DFT results

monoclinic In2GaAlTe4 [C2]
functional: GW (G0W0@HSE06)
calculated smallest direct gap: 1.577 eV

monoclinic Ni3CoTe8 [C2/m]
functional: r2SCAN+rVV10
unscreened plasma energy of free electrons: 3.67 eV
least unscreened plasma energy over polarisations: 3.17 eV
lowest plasmon: 18.46 eV
plasmonic quality −ε1/ε2 at 633 nm: 0.33
sunlight absorbed by an opaque piece: 38 %
daylight through a 10 nm film: 25 %

tetragonal AgAl5Se8 [P-42m]
functional: r2SCAN and r2SCAN+rVV10
remark: signs depend on the cell's orientation
Pockels coefficient (r63): 1.49 pm/V
Pockels coefficient (r41): 1.33 pm/V

monoclinic AgSb2O6 [C2/m]
functional: HSE
sizes of the largest moments within atomic spheres (Ag): 0.56 μB

cubic RuTe2 (100)/SiC (110) (F-43m) interface
functional: r2SCAN+rVV10
work of separation: 1.43 J/m²
shortest distance across: 2.13 Å
interface dipole: -0.51 eV

CsCu2BrCl2 [P21/m]
functional: r2SCAN+rVV10
hole mass (at 7° from c): 4.3 m_e
hole mass (along b): 7.9 m_e
hole mass (at 7° from the normal to the bc plane): 12 m_e

tetragonal Ba2CdPb7 [P-4m2]
functional: PET-OMat-S (machine-learned potential)
remark: without LO-TO splitting
top optical phonon: 103 cm-1

monoclinic LaCuAl11 [C2/m]
functional: r²SCAN
shear modulus: 36.4 GPa
Young's modulus: 95.6 GPa
Poisson ratio: 0.32
density: 3.70 g/cm³
hydrostatic bulk modulus: 85.5 GPa
universal anisotropy index: 0.66

ScTiN2 [R-3m]
functional: r2SCAN+rVV10, from the optical spectrum
plasma energy of the free electrons: 5.78 eV

tetragonal Sr2Pd4SnGe3 [P-4m2]
functional: r²SCAN
colour CIELAB (L*): 85
colour CIELAB (a*): -5
colour CIELAB (b*): 18
colour CIELAB (C*): 19

monoclinic VTeF2 [P2/c]
functional: r2SCAN+U+rVV10
electrons per atom (filled shells, V 3d): 3.4
band centre from the Fermi level (filled shells, V 3d): -1.22 eV
electrons per atom (filled shells, Te 5s): 1.9
band centre from the Fermi level (filled shells, Te 5s): -11.18 eV
electrons per atom (filled shells, Te 5p): 4.0
band centre from the Fermi level (filled shells, Te 5p): -2.62 eV

tetragonal Cd2SbBr [I-42d]
functional: r2SCAN+SOC
valence spin splitting: 54 meV
conduction spin splitting: 0.00 meV
conduction spin splitting coefficient α: 0.09 eV Å

triclinic Ba2YAlSe5 [P-1], vacant Al site
functional: r2SCAN+rVV10 with HSE06 band edges
remark: further charges may be stable
unpaired electrons (charge +1): 0.00
unpaired electrons (charge -1): 0.00
unpaired electrons (charge -2): 1
unpaired electrons (charge -3): 0.00

tetragonal Cr5Mn4 [I4/mmm]
functional: r²SCAN
resistivity times mean free path along worst axis: 19.9 ×10⁻¹⁶ Ω m²

Sr6IrO [P-31m], +1.6% uniaxial strain along [0001], other dimensions held
functional: r2SCAN+SOC
density of states within about 0.2 eV of the Fermi level: 0.647 states/eV per atom
energy relative to the unstrained cell: 2.043 meV/atom
uniaxial stress, positive in tension: 0.964 GPa

InOF [P41212]
functional: r²SCAN
electron mass (in the ab plane): 0.32 m_e
electron mass (along c): 0.27 m_e

monoclinic K2Au2Se3 [C2/c]
functional: r2SCAN+rVV10
energy above hull: 51 meV/atom
cohesive energy: 3.19 eV/atom
density: 5.82 g/cm³
formation energy with spin-orbit coupling: -0.673 eV/atom

D022-TiGa3 [I4/mmm]
functional: r²SCAN
mean Bader charge (Ti): 1.19 e
mean Bader charge (Ga): -0.40 e

monoclinic Ba3P14 [P2_1/c], (010)-oriented surface, half a plane of Ba termination above P
functional: r²SCAN
outer atoms move out from slab middle (Ba): -0.30 Å

cubic InAs (110)/zircon-type CaCrO4 (101) heterostructure
functional: r2SCAN+rVV10 with HSE06 band edges
valence offset (film less substrate): 2.86 eV
conduction offset (film less substrate): -0.407 eV

Ta2Mn3Os [R-3m]
functional: r²SCAN
quadrupole coupling size (Mn): 19.0 MHz
highest NQR line (Mn): 5.60 MHz

K2PbSeTe [P21/m]
functional: DFT-LDA
remark: doubtful: it includes the strain energy of another functional's geometry
energy of formation: -0.79 eV/atom

monoclinic Cu2MgSiTe3S [Cm], vacant Te site, 2a site, fractional coordinates 0.63, 0, 0.2, growth limit where the defect forms most readily
functional: r2SCAN+rVV10 with HSE06 band edges
remark: further charges may be stable
formation energy with Fermi level in mid gap: 2.44 eV

BaSr4Au2O8 [I4/mmm], interstitial H, in the growth that favours it most
functional: r2SCAN with HSE06 band edges
formation energy with Fermi level in mid gap: 1.10 eV

monoclinic Co2RhBr8 [C2/m]
functional: r2SCAN+U+rVV10
volume: 27.5 Å³/atom

tetragonal TaNb2B2 [P4/mbm], (201)-oriented surface
functional: r²SCAN
surface energy: 3.10 J/m2

AgCuPS4 [I-4]
functional: r²SCAN
bulk modulus: 44 GPa

monoclinic CrNiSi2 [P2_1]
functional: r²SCAN
volume: 11.7 Å³/atom

cubic Cs2ZnOs(CN)6 [Fm-3m]
functional: r2SCAN shifted to the HSE06 gap
refractive index at long wavelengths: 1.81
electronic permittivity: 3.27
refractive index at 589 nm: 1.85
Abbe number: 30
onset of direct absorption at 1 per μm: 5.73 eV
calculated onset above band gap: 0.29 eV

monoclinic Pt2SSe2Te [P2_1], isolated sheet, 1 monolayer
functional: r2SCAN+rVV10
cleavage energy: 0.38 J/m2

cubic zinc disulfide [Pa-3], (110)-oriented surface, S termination above Zn2S2, from the bulk band edges
functional: r²SCAN
surface ionization energy: 5.47 eV

tetragonal MgGa2Si2 [I4/mmm]
functional: GGA-PBEsol
energy of formation: 0.15 eV/atom